Computed values

Calculations on Ni2Cu3Co3 (P2/m) with PBEsol+DMFT yield an electronic specific heat coefficient C_el/T of 147.12 mJ/(mol K²).